Calculated properties

HSE06 with spin-orbit coupling predicts that SnTe (space group P6<sub>3</sub>mc) has a calculated electronic band gap of 0.4 eV. Measurements on SnTe (phase not stated) find a band gap of 0.3 eV (4 K, approximate).
MS1 gives C<sub>6</sub>H<sub>12</sub>N<sub>3</sub>OP (space group R3m) (at 4 GPa) a hole conductivity effective mass (directional harmonic mean) of 1.907 mₑ.
r2SCAN meta-GGA predicts that the Mössbauer signal from 121Sb nuclei in Sc<sub>5</sub>Sb (space group P-62m) has an EFG asymmetry (Sb) of 0.00.
r2SCAN meta-GGA gives LaMn<sub>4</sub>P<sub>12</sub> (space group Im-3) an electric field gradient V<sub>zz</sub> at La of 0.00 ×10²¹ V/m², an electric field gradient V<sub>zz</sub> at Mn of -2.44 ×10²¹ V/m², an EFG asymmetry (Mn) of 0.00, a size of the Mn NMR quadrupolar coupling C<sub>Q</sub> of 19.5 MHz, a highest zero-field quadrupole resonance frequency of the Mn nuclei of 5.84 MHz and an electric field gradient V<sub>zz</sub> at P of -6.60 ×10²¹ V/m².
r2SCAN+rVV10 gives Sr<sub>2</sub>La<sub>4</sub>Sb<sub>3</sub>O<sub>2</sub> (space group I4/mmm) a formation enthalpy of -2.0 eV per atom.
r2SCAN + spin-orbit coupling gives Au<sub>2</sub>SnS<sub>3</sub> (space group Cmc2<sub>1</sub>) a S (undoped, τ ∝ 1/DOS, 900 K) of 169 μV/K.
r2SCAN+rVV10 gives amorphous 45.9Ta<sub>2</sub>O<sub>5</sub>–27.5La<sub>2</sub>O<sub>3</sub>–10.1Nb<sub>2</sub>O<sub>5</sub>–16.5TiO<sub>2</sub> (mol%) (remark: a learned potential made the glass) a dens. of 6.74 g cm⁻³.
r2SCAN meta-GGA predicts that Ti3V2B6 (space group Cmmm) (remark: metallic, and in good metals electrons carry most of the heat) has a Pugh's ratio B/G of 1.11, a longitudinal wave speed c<sub>L</sub> of 10.5 km s⁻¹, a sound velocity v<sub>T</sub> (shear mode) of 6.72 km s⁻¹, a v<sub>m</sub> of 7.39 km s⁻¹, a T<sub>Debye</sub> of 1042 K and a lower limit of lattice thermal conductivity of 3.0 W/mK.